Simulation summary

| crystal | space group | case | method | mean outward shift of the defect site's first shell of neighbours [Å] | largest shift of a host atom [Å] |
|---|---|---|---|---|---|
| rhombohedral TaSe2H | R3m, #160 | V_Se^{×} center (site 2 of 2), 28 atoms/cell | r2SCAN+D3(BJ) | -0.123 | 0.281 |
| SnGe10Si | P3m1 | neutral Si-on-Sn antisite, 48-atom cell | DFT (r2SCAN) | -0.164 | 0.200 |